{"compound": "ScMnC2", "space_group": "P63/mmc", "method": "DFT-r2SCAN", "wavelength (dip in reflectance) [nm]": 580, "reflectance (dip in reflectance) [%]": 41}
{"compound": "tetragonal AISe", "system": "neutral silver vacancy, Ag-rich conditions", "method": "r²SCAN+rVV10", "unrelaxed formation energy [eV]": 0.99}
{"compound": "Zr2Co2Al", "space_group": "P4/mbm", "method": "r²SCAN with spin–orbit coupling", "orbital moments (spins along c, Co) [μB]": 0.050, "orbital moments (spins along a, Co) [μB]": 0.053}
{"compound": "Sb4SiTe7", "space_group": "P-3m1, No. 164", "system": "p-type transport", "method": "HSE06 with spin–orbit coupling", "Seebeck coefficient at 600 K (doping 1e+18 per cm³) [μV/K]": 119, "Seebeck coefficient at 600 K (doping 1e+19 per cm³) [μV/K]": 236, "Seebeck coefficient at 600 K (doping 1e+20 per cm³) [μV/K]": 167}
{"compound": "Pd-Au-Al compound Pd12Au3Al", "space_group": "P4/mmm, No. 123", "method": "DFT-HSE06", "calculated band gap [eV]": 0.00}
{"compound": "barium silver hafnium selenide (Ba2Ag2HfSe5)", "space_group": "C2/m, No. 12", "method": "DFT-HSE06", "calculated least direct gap [eV]": 1.28, "calculated band gap with spin-orbit coupling [eV]": 0.85, "calculated least direct gap with spin-orbit coupling [eV]": 1.24}
{"compound": "Ir2CoNi", "space_group": "I-4m2", "method": "DFT-HSE06", "remark": "doubtful: a missing or small moment may come from starting with too little spin, or none", "lowest optical phonon at the zone centre (negative if imaginary) [cm⁻¹]": 154.2}
{"compound": "potassium sodium molybdenum oxide (K5Na3Mo4O16)", "space_group": "P1, No. 1", "system": "self-localized hole", "method": "DFT-r2SCAN", "trapping energy [eV]": 0.97, "level above valence band [eV]": 3.53, "distortion energy [eV]": 2.56}